r2SCAN meta-GGA gives Sr2Si5N8 [Pmn2_1] (at 600 kelvin) a lattice thermal conductivity κL in the a direction of 3.0 W m-1 K-1, a lattice thermal conductivity along the b axis of 2.2 W m-1 K-1 and a lattice thermal conductivity along the c axis of 3.0 W m-1 K-1.